First-principles data

Mg17AlTe18 (space group P2/m), Na on Mg's site
functional: the study of a defect (r²SCAN, against HSE06's band edges)
dopant formation energy at mid-gap: -0.18 eV